DFT results

| crystal | space group | system | method | remark | site-projected magnetic moment of the outermost Co atoms [Bohr magnetons] |
|---|---|---|---|---|---|
| C$_{8}$H$_{16}$CoO$_{12}$(001) slab | P$\bar{1}$ | top layer H, then H and O | r2SCAN+U+rVV10 | - | 2.62 |
| Tm₆CoBi₂ | P6̄2m, hexagonal | (101̄0)-oriented surface, terminated by Tm over Bi | r2SCAN+rVV10 | 4f moments left out | 0.72 |